Calculated properties

Compound & Symmetry & Case & Method & Result \\
\hline
AgMg8Cd7Te16 & P-4 & - & DFT (r2SCAN) & net magnetic moment 0.0 μB/atom \\
Ir6YSi4 & P-6m2 & - & DFT (r2SCAN) & states at the Fermi level per eV per atom of its element (Y 4d) 0.20; states at the Fermi level per eV per atom of its element (Ir 5d) 0.35; states at the Fermi level per eV per atom of its element (Si 3p) 0.098 \\
Nb2Ta & Cmmm & - & r2SCAN+SOC & formation energy 0.0 eV/atom \\
PaCr2LiO8 & I-4m2 & - & DFT (r2SCAN) & hole mass (in the ab plane) 7.3 m_e; hole mass (along c) 16 m_e \\
DyLiGe & P-62m & - & DFT (r2SCAN) & volume 20 Å³/atom \\
Cs2NaSmCl6 & Fm-3m & electrons & hybrid DFT (HSE06) & highest power factor over relaxation time (300 K) 17 ×10¹⁰ W/(m K² s); highest power factor over relaxation time (600 K) 35 ×10¹⁰ W/(m K² s); highest power factor over relaxation time (900 K) 41 ×10¹⁰ W/(m K² s) \\
GaSbS3 & Pnma & - & r2SCAN+rVV10 & elastic constant (C11) 32.3 GPa; elastic constant (C12) 20.0 GPa; elastic constant (C13) 7.8 GPa; elastic constant (C22) 90.4 GPa; elastic constant (C23) 10.5 GPa; elastic constant (C33) 46.1 GPa \\
Ru6MnNb5 & Immm & - & DFT (r2SCAN) & net magnetic moment 0.0 μB/atom \\